Calculations on Y6BiSb3Se2 [C2/m, #12] with r2SCAN+rVV10 yield an energy above hull of 13 meV/atom, a cohesive energy of 5.11 eV/atom, a states at Fermi level of 0.30 per eV per atom, an unenhanced Sommerfeld coefficient of 8.5 mJ/(mol K²), a density of 6.28 g/cm³ and a formation energy with spin-orbit coupling of -1.570 eV/atom. With DFT (r2SCAN), we obtain for the La-Sc-Ag-Ga compound LaScAgGa [F-43m, #216] an energy above hull of 97 meV/atom, a cohesive energy of 3.82 eV/atom, a states at Fermi level of 0.75 per eV per atom, an unenhanced Sommerfeld coefficient of 7.04 mJ/(mol K²) and a density of 6.32 g/cm³. With DFT (r2SCAN), we obtain for silver zirconium sulfide (AgZr4S8) [R-3m, #166] an energy above hull of 55 meV/atom, a cohesive energy of 5.39 eV/atom, a states at Fermi level of 0.41 per eV per atom, an unenhanced Sommerfeld coefficient of 12.7 mJ/(mol K²) and a density of 4.00 g/cm³. With DFT (r2SCAN), we obtain for the La-Pt-Au-Zn compound La2Pt3AuZn4 [P-4m2, #115] an energy above hull of 38 meV/atom, a cohesive energy of 4.22 eV/atom, a states at Fermi level of 0.51 per eV per atom, an unenhanced Sommerfeld coefficient of 12.1 mJ/(mol K²), a density of 11.21 g/cm³ and a formation energy with spin-orbit coupling of -0.788 eV/atom. Calculations on Ca3La2Sb3O14 [C2/m, #12] with DFT (r2SCAN) yield an energy above hull of 47 meV/atom, a cohesive energy of 5.39 eV/atom, a states at Fermi level of 0.29 per eV per atom, an unenhanced Sommerfeld coefficient of 15.2 mJ/(mol K²), a density of 5.44 g/cm³ and a formation energy with spin-orbit coupling of -2.593 eV/atom. With PBEsol+DMFT at 600 K with a fixed double counting, we obtain for the Co-Pt compound Co2Pt3 [P4_132, #213] (double counting: fixed, bands: pbesol, kelvin: 600) a magnetic ions' share of the states at the poorer edge of the gap by DMFT, taken as 0 if there is no gap or a wide band sets it of 0.00 % and an electronic heat capacity coefficient by DMFT of 98.0 mJ/(mol K²). When CuInSe2 (I-42d) is measured, the linear thermal expansion coefficient is 6.6 10⁻⁶/K (chalcopyrite, 300 K) and the standard entropy is 163 J/(mol K) (298 K, EMF). With DFT-PBEsol, we obtain for chalcopyrite CuInSe2 a mean linear thermal expansion coefficient at 300 K of 6.628 10⁻⁶/K, a mean Grüneisen parameter at 300 K of 0.757, a heat capacity at constant pressure at 300 K of 95.96 J/(mol K) and an entropy at 298.15 K of 158.72 J/(mol K). With PBEsol+DMFT, we obtain for TaVSi6C8 [Pm] (+3% uniaxial strain along [100], other dimensions held) an electronic heat capacity coefficient γ of 25.12 mJ/(mol K²).